First-principles data

Within PET-OMat, quasi-harmonic to first order, at constant pressure (on a structure that the potential relaxed and DFT didn't), LuRu2Si2 (space group I4/mmm) is found to have a molar heat capacity C_p at 300 K using a machine-learning force field of 112.0 J/(mol K).
Within r2SCAN+rVV10, harmonic, at constant volume, K6HgSe4 (space group P63mc) is found to have a constant-volume heat capacity at 298 K (r2SCAN, harmonic approximation) of 267 J/(mol K).
Within PBEsol, harmonic, RbBiHf2O6 (space group R3) is found to have an ω_upper/ω_lower for the first phonon band gap (PBEsol, 1 if none) of 1.02, a harmonic ZPVE at the GGA-PBEsol level of 53.3 meV per atom and a S_vib (298 K, PBEsol) of 253 J/(mol K).
Within GGA-PBEsol, PtS (space group P42/mmc) is found to have a lowest optical-branch frequency at the BZ center (negative for an imaginary mode) of 107.6 1/cm, a directionally averaged linear coefficient of thermal expansion (CTE) at 300 K of 3.387 ppm/K, an α_⊥c(300 K) of 2.494 ppm/K, an α_c at 300 K of 5.172 ppm/K, a Grüneisen γ(300 K) of 0.720 and a C_p at 300 K of 43.16 J/(mol K). Measurements on it find a heat capacity of 10.37 cal/(mol K) (298 K).
Ti3Al (space group P63/mmc) (at a pressure of 3 GPa) was studied in PET-OMAD-S (machine-learned potential), where its lowest optical-branch frequency at the BZ center (negative for an imaginary mode) equals 122.0 1/cm, its directionally averaged linear coefficient of thermal expansion (CTE) at 300 K equals 8.182 ppm/K, its α_⊥c(300 K) equals 15.29 ppm/K, its α_c at 300 K equals -6.035 ppm/K, its Grüneisen γ(300 K) equals 1.379 and its C_p at 300 K equals 90.68 J/(mol K). Experiment gives Ti3Al (D0_19, P63/mmc) at ambient pressure a linear thermal expansion coefficient of 12 10⁻⁶/K. Experiment gives Ti3Al (P63/mmc) at ambient pressure a linear thermal expansion coefficient of 12 10⁻⁶/K (296 to 1273 K).
Within PBEsol, quasi-harmonic to first order, at constant pressure, with the electrons' part, if any, ScTcB2 (space group Pnma) is found to have an isobaric heat capacity C_p at 300 K (PBEsol) of 74.0 J/(mol K).
Al4Sb3As (space group P-43m) was studied in GGA-PBEsol, where its directionally averaged linear coefficient of thermal expansion (CTE) at 300 K equals 3.957 ppm/K, its Grüneisen γ(300 K) equals 0.502, its C_p at 300 K equals 181.52 J/(mol K), its standard entropy at 298.15 K equals 256.00 J/(mol K) and its double refraction (n_e − n_o) equals 0.000.
Within PBEsol, harmonic, at constant volume, SnRuSe (space group Pmn21) (element: Sn) is found to have a harmonic lattice specific heat at 298 K computed with the PBEsol functional of 69.9 J/(mol K).